Calculated properties

According to MS2, BaAgAs (P-6m2) has a cell volume V of 82.81 Å³ and a number of formula units Z of 1.

According to r2SCAN+D4, HgAgSI (P212121) has a volume of the unit cell (16 atoms) of 468.1 Å³ and a volume per atom of 29.26 Å³.

At the MACE-MPA-0 (machine-learned potential) level, Sc5Sb3AsS (Imm2) shows a volume of the conventional unit cell of 462.5 Å³, a number of formula units Z of 2 and a volume per atom of 23.13 Å³.

According to r2SCAN meta-GGA, BiGaCa4 (C2/c) has a volume of the conventional unit cell of 795.8 Å³ and a number of formula units Z of 4.

According to r2SCAN meta-GGA, TaCoSr4O8 (Cmmm) has a volume of the conventional unit cell of 375.5 Å³, a number of formula units Z of 2 and a volume per atom of 13.41 Å³.

According to PET-OMAD-S (machine-learned potential), CaGa2Se2Te2 (Cccm) has a unit cell volume of 768.0 Å³, a number of formula units Z of 4 and a volume per atom of 27.43 Å³.

At the DFT (PBEsol) level, In4Cu2SbPSe4 (C222) shows a volume of the conventional unit cell (Z = 2) of 621.9 Å³.

At the r2SCAN+rVV10 level, PtCs2Kr (Fm-3m) shows a unit cell volume of 583.4 Å³ and a number of formula units Z of 4.

According to HISS, Nb4Ru3Al (P4/mmm) has a volume of the unit cell of 127.9 Å³, a number of atoms in the cell of 8 and a volume per atom of 15.99 Å³.

At the SG4 level, K2CdPb (Cmcm) shows a unit cell volume of 607.1 Å³, a number of formula units Z of 4 and a volume per atom of 37.94 Å³.

According to GFN1-xTB (tight binding), B4PAs2Sb (Pmm2) has a unit-cell volume (8 atoms) of 108.1 Å³.

According to r2SCAN meta-GGA, Zr2MgH6 (P-3m1) has a unit-cell volume (Z = 1) of 81.18 Å³.

According to BEEF-vdW, GaCu3Ba2 (Pmm2) has a unit cell volume (Z = 1) of 160.4 Å³.

According to r2SCAN+rVV10, B2 AlPt has a unit cell volume (2 atoms) of 28.66 Å³.

At the DFT (PBEsol) level, Zn4MgO5 (P3m1) shows a unit cell volume (20 atoms) of 237.2 Å³.

At the r2SCAN meta-GGA level, In4S5 (I4/m) shows a unit cell volume (18 atoms) of 402.5 Å³.

According to DFT (PBEsol), Nb2ScO6 (P-1) has a unit-cell volume of 211.4 Å³ and a number of formula units Z of 2.

According to DFT (PBEsol), cobalt monoboride (CoB) (Cmcm) has a cell volume V (Z = 4) of 60.66 Å³.

At the DFT-LDA level, Cd2SeTe (R-3m) shows a unit cell volume (hexagonal axes) of 581.3 Å³ and a number of atoms in the cell of 24.

At the PBE+U level, CrPd3K2O6 (R-3m) shows a volume of the unit cell (hexagonal axes) of 601.6 Å³ and a number of formula units Z of 3.

At the DFT (PBE) level, indium (In) (Im-3m) shows a volume of the unit cell (2 atoms) of 55.93 Å³.

At the r2SCAN meta-GGA level, Ti2B2C (R-3m) shows a cell volume V (hexagonal axes) of 275.4 Å³ and a number of formula units Z of 6.

According to HSE06 hybrid DFT, L12-ordered Pt3Co has a unit-cell volume (Z = 1) of 58.62 Å³.

At the DFT (PBEsol) level, InAl3PAs3 (Amm2) shows a cell volume V of 375.7 Å³, a number of formula units Z of 2 and a volume per atom of 23.48 Å³.